Calculated properties

| Crystal | Symmetry | Theory | Unit-cell volume [Å³] | Number of atoms in the cell |
|---|---|---|---|---|
| Sc2Ir3Al9 | Cmcm | r2SCAN meta-GGA | 888.7 | 56 |